Calculations on ordered Sr₀.₅Ca₀.₅O₂ in C2/m with AFQMC yield an E_coh of 4.521 eV/atom.

Calculations on Ca₄Pu₃ZrN₈ in R-3m with DFT (r2SCAN) yield an E_coh of 5.41 eV/atom and a density of 7.78 g cm⁻³.

Calculations on Ba₆Au₂O in P2₁/c with DFT (r2SCAN) yield an E_coh of 3.39 eV/atom, a density of 5.87 g cm⁻³ and an energy of formation including the spin-orbit interaction of -0.956 eV/atom.

Calculations on CrAsF in Pc with r2SCAN+rVV10 yield an E_coh of 3.77 eV/atom and a density of 4.88 g cm⁻³.

Calculations on Na₂CaNpO₄ in P2/m with DFT (r2SCAN) yield an E_coh of 5.29 eV/atom, a density of 5.68 g cm⁻³ and an energy of formation including the spin-orbit interaction of -2.796 eV/atom.

With AFQMC, we obtain for RbIF2 in C2/m an E_coh of 2.929 eV/atom.

Calculations on Ba₂Sr₄Ca in C2/m with DFT (r2SCAN) yield an E_coh of 1.85 eV/atom and a density of 2.72 g cm⁻³.

When Sb2Te3 (R-3m) is measured, the cohesive energy is 2.53 eV per atom (heats of formation), the density is 6.44 g/cm³ (298 K) and the formation enthalpy is -56.49 kJ/mol (273 K, metal solution calorimetry). Calculations on Sb₂Te₃ (diantimony tritelluride) in C2/m with r2SCAN+rVV10 yield an E_coh of 2.71 eV/atom, a density of 6.26 g cm⁻³ and an energy of formation including the spin-orbit interaction of -0.086 eV/atom.

Calculations on H₃SBr in R3m with AFQMC yield an E_coh of 2.548 eV/atom.

Calculations on Na₂CaUSe₄ in P2/m with r2SCAN+rVV10 yield an E_coh of 4.38 eV/atom and a density of 5.14 g cm⁻³.

Calculations on Ba₂SrGa in P4/mmm with DFT (r2SCAN) yield an E_coh of 2.40 eV/atom and a density of 3.81 g cm⁻³.

With DFT (r2SCAN), we obtain for Ce₃NbO₄S₃ in Pbam an E_coh of 6.47 eV/atom and a density of 5.66 g cm⁻³.

Calculations on Al₂SnTe in I-42d with AFQMC yield an E_coh of 3.418 eV/atom.

With DFT (r2SCAN), we obtain for ordered Ba₀.₇₅Sr₀.₂Ca₀.₀₅ in P4/mmm an E_coh of 1.98 eV/atom and a density of 3.29 g cm⁻³.

Calculations on BaSrAs in F-43m with r2SCAN+rVV10 yield an E_coh of 3.48 eV/atom and a density of 4.51 g cm⁻³.

Calculations on Sr3GaAl in Pmmn with DFT (r2SCAN) yield an E_coh of 2.60 eV/atom and a density of 3.17 g cm⁻³.

With DFT (r2SCAN), we obtain for KCoNpN₃ in P-1 an E_coh of 4.73 eV/atom, a density of 6.17 g cm⁻³ and an energy of formation including the spin-orbit interaction of -0.706 eV/atom.

With r2SCAN+rVV10, we obtain for Na3Ce3US8 in R-3m an E_coh of 5.13 eV/atom and a density of 4.22 g cm⁻³.

Calculations on Rb₂LiNpCl₆ in Fm-3m with r2SCAN+rVV10 yield an E_coh of 3.94 eV/atom, a density of 3.67 g cm⁻³ and an energy of formation including the spin-orbit interaction of -2.315 eV/atom.

Calculations on La₁₄ScSn in P4/mmm with DFT (r2SCAN) yield an E_coh of 4.00 eV/atom, a density of 6.26 g cm⁻³ and an energy of formation including the spin-orbit interaction of -0.107 eV/atom.